DFT results

When Mo2AlCuS8 [P2, monoclinic] is calculated with GGA-PBE, the unit cell volume (Z = 1) is 212.1 Å³.
We ran GGA-PBEsol on LiF2H [P63/mmc, hexagonal] and found that its volume of the conventional unit cell (8 atoms) is 67.22 Å³.
When MgCa2P2 [Cmc21, orthorhombic] is calculated with r2SCAN+rVV10, the unit cell volume (20 atoms) is 466.4 Å³ and the volume per atom is 23.32 Å³.
When zinc telluride is calculated with r²SCAN, the cell volume V (8 atoms) is 226.4 Å³.
When Cs2BaCd2S4 [C2/m] is calculated with r²SCAN, the unit-cell volume (Z = 2) is 585.6 Å³ and the volume per atom is 32.53 Å³.
We ran PBE+D3(BJ) on AgNaGeS3 [P21, monoclinic] and found that its volume of the conventional unit cell (Z = 2) is 283.9 Å³.
When ZnMg2S3 [Immm, orthorhombic] is calculated with GGA-PBE, the volume of the conventional unit cell is 209.4 Å³ and the number of atoms in the cell is 12.
We ran PET-OMat-S (machine-learned potential) on In4MnMgSe5S3 [P1, triclinic] and found that its unit cell volume (14 atoms) is 351.5 Å³ and its volume per atom is 25.10 Å³.